Compound & Space group & System & Method & Result \\
\hline
YKGeS₄ & P2₁, No. 4 & T = 600 K & r2SCAN+rVV10 & κ_lat 0.69 W/(m K); monoisotopic lattice thermal conductivity 0.69 W/(m K); polycrystalline lattice thermal conductivity (100 nm grain size) 0.63 W/(m K); lattice thermal diffusivity 0.42 mm²/s; constant-volume volumetric heat capacity ρc_v 1.63 MJ/(m³ K); anharmonic phonon line width in % of frequency (heat-capacity-weighted average) 6.5 \\
Zr2TiN2 & C2/m & (010) surface, 6.9 Å film & r²SCAN & average DOS within approximately ±0.2 eV of the Fermi level 0.504 states/eV per atom \\
V3Mn4Ga & R3 & - & r²SCAN & magnetic moment 0.7 μB per atom \\
Cs₃NpO₄(OH)₂·3H₂O & C2/c, No. 15 & (111̄) facet, terminated by H over 2 Cs, CsO₂, O, OH, 2 H, O₃H, H, H and O₂H, from the bulk band edges & r²SCAN & valence band maximum below the vacuum level 4.9 eV \\
MnCeSi₂ & Cmcm, No. 63 & - & r²SCAN & formation energy per atom -0.7 eV per atom \\
Ca2PoI2 & P-3m1 & - & r2SCAN+rVV10 & me* 0.54 m_0 \\
InTiF5 & Imm2 & - & PBEsol & volume 19 Å^3/atom \\
GaCuW₂ & Pmmm, No. 47 & - & PET-MAD-S 1.6 (machine-learned potential) & lowest zone-center optical phonon frequency (negative if imaginary) -78.27 cm-1 \\
PtRhNiTa & I4̄m2, No. 119 & - & r²SCAN & formation energy per atom -0.6 eV per atom \\
antiperovskite InTi₃N & - & - & r²SCAN & largest sphere-integrated spin magnetic moment 0.38 Bohr magnetons \\
CsAsOF4 & P21/c & - & HSE06 & calculated smallest direct gap 6.45 eV; bandgap calculated with spin–orbit coupling (SOC) 6.42 eV \\
zinc monoselenide & - & hafnium at the zinc position (Hf_Zn) & DD-RSH-CAM & ZPL position for hole capture by a center of charge +1 2.05 eV; Franck–Condon relaxation energy on hole trapping by the +1 charge state 0.32 eV; mean phonon energy of the q → q + 1 hole-capture transition with q = +1 26 meV; lower bound on the electron–phonon coupling strength (Huang–Rhys S) for hole capture at defect charge +1 12.4; classical barrier height Eb for nonradiative h⁺ capture at q = +1 2.34 eV; photoluminescence peak energy for radiative recombination of a valence-band hole with the defect in charge state +1 1.73 eV \\